Simulation summary

[HSE06, on r²SCAN's cells] Rb2K4CdP2Te (R-3m): slope of the HSE06 band gap with pressure = 136 meV per GPa, HSE06 gap's slope with the logarithm of the volume = -2.14 eV